First-principles data

[r2SCAN + SOC] anti-CdCl2-type Cs2O in R-3m: intrinsic electrical conductivity in the a direction divided by the relaxation time at 900 K = 0.00054 ×10¹⁸ per Ω m s, undoped electrical conductivity over relaxation time along the c axis at 900 K = 0.00047 ×10¹⁸ per Ω m s
[MACE-MPA-0+D3(BJ) (machine-learned potential)] YInBr6 in C2: isotropic shear modulus μ (Hill approximation) = 7.56 GPa, Hill Young's modulus EH = 18.51 GPa, largest normal-mode wavenumber at the simulation cell's Brillouin-zone center = 208.0 cm^-1, mixing energy relative to InBr₃ and YBr₃ in the C2/m structure = 0.219 meV atom⁻¹, Voigt-Reuss-Hill Poisson ratio ν_VRH = 0.224
[DFT (r2SCAN)] MgNi5As3 in Cmcm: volume = 14.3 Å³ per atom
[DFT (r2SCAN)] zirconium ruthenium silicide Zr₄Ru₇Si₆ in Im3̄m: L* value = 81, a* (CIELAB colour) = -3, CIE b* = 5, colour coordinate C* (CIELAB) = 6
[DFT-PBEsol] scandium lead titanium oxide Sc₂PbTiO₆ in R3, under biaxial strain of +2.4% in the (0001) plane: wavenumber of the lowest-lying optical phonon at the Brillouin zone centre (negative if imaginary) = 71.24 cm^-1, average high-frequency dielectric constant = 6.212, orientationally averaged refractive index in the long-wavelength limit = 2.492, birefringence Δn (ne − no) = -0.116
[DFT (r2SCAN)] calcium copper antimonide CaCu₈Sb₄ in I4/m: Ca-3d N(EF) per eV per Ca atom = 0.18, Cu-3d N(EF) per eV per Cu atom = 0.11, Sb-5s N(EF) per eV per Sb atom = 0.024, Sb-5p N(EF) per eV per Sb atom = 0.51
[hybrid DFT (HSE06)] FeNbO4 in C2/m, (100) surface, ending in O over Nb, from the bulk band edges: surface IP = 10.32 eV
[DFT (r2SCAN)] calcium chromium platinum phosphide Ca₂CrPt₇P₃ in I4̄m2: largest sphere-integrated spin magnetisation = 3.50 Bohr magnetons